DFT results

* Na3TaSe3S (space group Cm, #8): HISS volume of the unit cell 499.4 Å³, number of formula units Z 2
* pyrite iron disulfide (space group Pa-3, #205): PET-OMat-S (machine-learned potential) cell volume V (Z = 4) 156.4 Å³